DFT results

Ni6In5Sn (R32, No. 155); PET-OMAD-S (machine-learned potential); unit-cell volume (hexagonal axes): 613.7 Å³; number of atoms in the cell: 36
Sb2S3 (Pnma); PBE+D3(BJ); unit-cell volume (20 atoms): 468.1 Å³
SnSi2Ge3 (Cm); GFN1-xTB (tight binding); unit-cell volume: 293.2 Å³; number of atoms in the cell: 12
TiTaNb2Ru4 (Amm2, No. 38); MACE-MPA-0 (machine-learned potential); unit-cell volume (Z = 2): 252.3 Å³
Sc2YInO6 (Cm, No. 8); GGA-PBEsol; unit-cell volume (Z = 2): 259.8 Å³; volume per atom: 12.99 Å³
IrRhPd2 (C2/m, No. 12); GGA-PBEsol; unit-cell volume: 112.8 Å³; number of formula units Z: 2
Cr3MnSe4 (P2/m, No. 10); GGA-PBEsol (remark: not the ground state); unit-cell volume (8 atoms): 138.5 Å³
TiTaNb2Ge2 (P4mm, No. 99); GGA-PBEsol; unit-cell volume: 99.94 Å³; number of formula units Z: 1
Sr2Fe2O5 (Pbcm); r2SCAN+U; unit-cell volume (72 atoms): 979.2 Å³; volume per atom: 13.60 Å³
Ta3AuC2 (P63/mmc, No. 194); r²SCAN; unit-cell volume (Z = 2): 163.4 Å³
HB2O2 (I-42d, No. 122); GGA-PBE; unit-cell volume: 1304 Å³; number of formula units Z: 8
TiNi2Al (Fm-3m, No. 225); GGA-PBE; unit-cell volume: 204.9 Å³; number of formula units Z: 4